Within PBEsol, CuPdO2 (R-3m) is found to have a unit cell volume (hexagonal axes, Z = 3) of 131.0 Å³.